Computed values

[r2SCAN] tetragonal NdCoSi3 (I4mm): mean Bader charge (Nd) = 1.53 e, mean Bader charge (Co) = -0.94 e, mean Bader charge (Si) = -0.20 e
[HSE06] orthorhombic Ba2InAsTe5 (Cmc21): calculated band gap = 1.3 eV
[r2SCAN+rVV10 and r2SCAN] monoclinic ZnBeTe2 (Cm) (remark: signs depend on the cell's orientation): piezoelectric strain coefficient (d11) = -1.2 pC/N, piezoelectric strain coefficient (d12) = 0.5 pC/N, piezoelectric strain coefficient (d13) = 0.8 pC/N, piezoelectric strain coefficient (d15) = -1.0 pC/N, piezoelectric strain coefficient (d24) = 2.8 pC/N, piezoelectric strain coefficient (d26) = 1.6 pC/N
[HSE06] BaMgLaTaO6 (F-43m): energy of formation = -3.2 eV/atom
[r2SCAN] ZrAu (P4/mmm): states at the Fermi level = 0.85 per eV per atom
[r2SCAN+rVV10] rhombohedral Cs3K3GeI8 (R-3m): volume = 50 Å³/atom
[HSE06] In8AlGaP6Sb4 (C2), +1.5% shear strain between [100] and [010]: mean distance to the nearest neighbour = 2.596 Å, shortest distance from Sb to its first shell of neighbours = 2.630 Å, longest distance from Sb to its first shell of neighbours = 2.778 Å
[r2SCAN] hexagonal SrAlSn (P-6m2): states at Fermi level with spin-orbit coupling = 0.32 per eV per atom
[PBE0] monoclinic hafnium dioxide, Sc_{Hf}–Al_{Hf} complex (remark: the host may rearrange around Al_Hf–Sc_Hf(0)): binding energy (positive if they attract) (Al_Hf(0) + Sc_Hf(0) → Al_Hf–Sc_Hf(0)) = 1.63 eV
[r2SCAN+rVV10] monoclinic K3PaCl7 (Cm): sizes of spin moments (with spin-orbit coupling, Pa) = 0.85 μB, net spin moment (with spin-orbit coupling) = 0.93 μB per formula unit
[r2SCAN] Ti12TaSn3 (Pmmm): net moment = 0.3 μB/atom
[r2SCAN+U] rhombohedral Ni2Ge3O8 (R-3m): density = 5.48 g/cm³, energy above competing phases = 103 meV/atom